Computed values

| Crystal | Space group | Case | Method | Result |
|---|---|---|---|---|
| PtTe | R-3m, no. 166 | at 300 K | r²SCAN+rVV10 | median phonon group velocity (heat-carrying modes, minimum-κ direction) 0.83 km s⁻¹; median τ of heat-carrying phonons along the direction of lowest κ 93 ps |
| ScAgGa | P-6m2, no. 187 | - | r²SCAN | nearest-neighbour bond length d(Ag–Ga) 2.59 Å; nearest-neighbour bond length d(Sc–Ag) 3.03 Å |